Computed values

SnBSe3 in P1 | r²SCAN+rVV10 | unit cell volume 246.7 Å³ | number of atoms in the cell 10 | volume per atom 24.67 Å³
rhombohedral Bi2PbSnO6 in R3 | vdW-DF | unit cell volume (hexagonal axes) 520.7 Å³ | number of formula units Z 3
monoclinic Ta6C5 in C2/m | DFT (r2SCAN) | unit cell volume 263.1 Å³ | number of atoms in the cell 22 | volume per atom 11.96 Å³
orthorhombic GaIn3PAs3 in Amm2 | PET-MAD-S 1.6 (machine-learned potential) | unit cell volume 421.3 Å³ | number of formula units Z 2 | volume per atom 26.33 Å³
SrZrO3 in Pnma | PET-OMat-S (machine-learned potential) | unit cell volume (20 atoms) 283.1 Å³
hexagonal Sc3BiP2 in P63/mmc | DFT (r2SCAN) | unit cell volume (12 atoms) 254.3 Å³ | volume per atom 21.19 Å³
orthorhombic calcium orthoplumbate (Ca2PbO4) in Pbam | DFT (r2SCAN) | unit cell volume (Z = 2) 193.2 Å³
monoclinic TaHfW4 in C2/m | PET-MAD-S 1.6 (machine-learned potential) | unit cell volume (Z = 2) 203.9 Å³
cubic perovskite cesium magnesium fluoride | PET-OMAD-S (machine-learned potential) | unit cell volume 72.66 Å³ | number of formula units Z 1 | volume per atom 14.53 Å³
orthorhombic CaSn in Cmcm | DFT (LDA) | unit cell volume 225.1 Å³ | number of atoms in the cell 8
orthorhombic iron oxyfluoride (FeOF) in Pca21 | r²SCAN+rVV10 | unit cell volume 127.7 Å³ | number of formula units Z 4
monoclinic Cd2ZnSSe2 in Cm | DFT-PBEsol | unit cell volume 600.1 Å³ | number of atoms in the cell 24
HfGeSi4N8 in I-4 | GFN1-xTB (tight binding) | unit cell volume (Z = 2) 316.6 Å³
rhombohedral Sn4SSe3 in R-3m | DFT (r2SCAN) | unit cell volume (hexagonal axes) 636.8 Å³ | number of formula units Z 3 | volume per atom 26.53 Å³
IrPt3 in I4/mmm | DFT (r2SCAN) | unit cell volume 120.0 Å³ | number of formula units Z 2 | volume per atom 15.00 Å³
tetragonal PbSrTi2O6 in P4/mmm | DFT-PBE | unit cell volume (10 atoms) 123.8 Å³
orthorhombic BaPbZr2O6 in Amm2 | DFT-PBEsol | unit cell volume (Z = 2) 290.5 Å³
Nb2Rh9Cu in P4/mmm | DFT (r2SCAN) | unit cell volume 169.2 Å³ | number of atoms in the cell 12
monoclinic RhAg2Ga8 in C2/m | DFT (r2SCAN) | unit cell volume 386.3 Å³ | number of atoms in the cell 22
tetragonal Cs2AgICl6 in I4/mmm | r²SCAN+rVV10 | unit cell volume 651.6 Å³ | number of formula units Z 2 | volume per atom 32.58 Å³
Ga2GeSiO7 in Cm | DFT (r2SCAN) | unit cell volume 242.1 Å³ | number of formula units Z 2
trigonal Nb2Ni3Si4 in P-3m1 | DFT-PBEsol | unit cell volume (9 atoms) 127.7 Å³ | volume per atom 14.18 Å³
tetragonal PtAu in P4/mmm | DFT-PBEsol | unit cell volume (2 atoms) 31.80 Å³ | volume per atom 15.90 Å³
AgInS2O8 in C2/m | DFT (r2SCAN) | unit cell volume 323.7 Å³ | number of formula units Z 2 | volume per atom 13.49 Å³
orthorhombic Nb3As5O15 in Pnc2 | r²SCAN+rVV10 | unit cell volume 617.3 Å³ | number of atoms in the cell 46
tetragonal TaV2 in I4/mmm | DFT-PBEsol | unit cell volume (6 atoms) 87.30 Å³
β-lead(IV) oxide | DFT (r2SCAN) | unit cell volume 85.10 Å³ | number of atoms in the cell 6
tetragonal CaTi2Bi2O in P4/mmm | DFT (r2SCAN) | unit cell volume (Z = 1) 133.9 Å³
rhombohedral KV4S8 in R3m | DFT (r2SCAN) | unit cell volume (hexagonal axes, Z = 3) 924.3 Å³
Hf2Ir in I4/mmm | SG4 | unit cell volume (6 atoms) 109.3 Å³ | volume per atom 18.21 Å³
hexagonal CrFeB4 in P6/mmm | DFT (r2SCAN) (remark: doubtful: it relaxed to a cell whose proportions differ from the given one's by over 8%) | unit cell volume 95.72 Å³ | number of atoms in the cell 12
tetragonal Sr7Hg4Cd3 in P4/mmm | DFT (r2SCAN) | unit cell volume 448.6 Å³ | number of formula units Z 1 | volume per atom 32.04 Å³